Q: What does DFT (PBE) give for MgPt (space group P-6m2)?
A: The cell volume per atom is 16.5 Å^3/atom.

Task: estimate the PET-OMAD-S (machine-learned potential) result for HfAu2Al (space group Fm-3m).
Answer: frequency of the lowest Γ-point optical mode (negative values denote imaginary frequencies) 80.11 1/cm